monoclinic TiTa5C3 [C2/m] by r2SCAN → cell volume 498.2 Å³, number of atoms in the cell 36
delta-tungsten mononitride [P-6m2] by r2SCAN+rVV10 → cell volume 20.25 Å³, number of formula units Z 1
tetragonal Sr2ScO4 [I4/mmm] by r2SCAN → cell volume 209.6 Å³, number of atoms in the cell 14
orthorhombic Nb2PdPtGe2 [Pmc2_1] by HSEsol → cell volume 185.3 Å³, number of formula units Z 2